Calculated properties

Task: estimate the r2SCAN+rVV10 result for rhombohedral Cs2PbCdBr3Cl3 (space group R3, #146).
Answer: total magnetic moment per formula unit 0.00 μB

Task: estimate the GGA-PBEsol result for rhombohedral Li3Fe3PdO8 (space group R-3m, #166) (remark: another spin order may be lower).
Answer: total magnetic moment per formula unit 14.62 μB

Q: What does r2SCAN+U give for cubic Ba2NiTeO6 (space group Fm-3m, #225)?
A: The total magnetic moment per formula unit is 0.00 μB.

Q: What does r²SCAN give for orthorhombic CeAl2N3 (space group Cmc21, #36) (remark: the magnetic order is undecided)?
A: The total magnetic moment per formula unit is 0.00 μB.

Q: What does r²SCAN give for tetragonal Zr3Ru (space group P4/mmm, #123)?
A: The total magnetic moment per formula unit is 0.00 μB.

Task: estimate the r²SCAN result for rhombohedral Re2B3 (space group R-3m, #166).
Answer: total magnetic moment per formula unit 0.00 μB

Q: What does HSEsol give for orthorhombic Ba4Ga6O13 (space group Iba2, #45)?
A: The total magnetic moment per formula unit is 0.00 μB.

Q: What does vdW-DF3-opt2 give for hexagonal FeGe (space group P6/mmm, #191) (remark: in its own antiferromagnetic order)?
A: The total magnetic moment per formula unit is 0.00 μB.

Task: estimate the r2SCAN+D4 result for WO3 (space group R3).
Answer: total magnetic moment per formula unit 0.00 μB

Q: What does HSE06+D3 give for β-KBiS2?
A: The total magnetic moment per formula unit is 0.00 μB.

Task: estimate the PBEsol+SOC result for orthorhombic Gd2MnNi2 (space group Immm, #71) (remark: another spin order may be lower).
Answer: total magnetic moment per formula unit 11.45 μB

Q: What does r²SCAN give for Ca2YbTl2H2 (space group I4/mmm)?
A: The total magnetic moment per formula unit is 0.00 μB.